First-principles data

Formula, Symmetry, measured, Functional, Result
FeSi2, Fm-3m, FeSi2 (Cmce): Young's modulus 205 GPa, r2SCAN meta-GGA, elastic shear modulus 37 GPa; Young's modulus 104 GPa
CaAs2, I4122, -, r2SCAN meta-GGA, elastic shear modulus 4 GPa; Young's modulus 11 GPa
Hf3N, P6322, -, r2SCAN meta-GGA, elastic shear modulus 85.4 GPa; Young's modulus 218 GPa; Poisson's ratio ν 0.28; mass density 13.1 g/cm3; K 163 GPa; A_U 0.07
Fe6Co, R-3m, -, r2SCAN meta-GGA, elastic shear modulus 66 GPa